Simulation summary

We ran DFT (r2SCAN) on Al₃NZr₅ (P6₃/mcm, hexagonal) and found that its pressure dependence ∂νi/∂P of the highest-frequency vibration is 7.3 cm-1/GPa, its −d ln ω_max/d ln V is 1.51, its smallest Gruneisen parameter of phonon modes at 50 cm-1 and above is -0.1 and its B is 119 GPa.

We ran DFT (r2SCAN) on BaPdSn₃ (I4mm, tetragonal) and found that its pressure dependence ∂νi/∂P of the highest-frequency vibration is 6.0 cm-1/GPa, its −d ln ω_max/d ln V is 2.30, its smallest Gruneisen parameter of phonon modes at 50 cm-1 and above is 0.8 and its B is 61 GPa.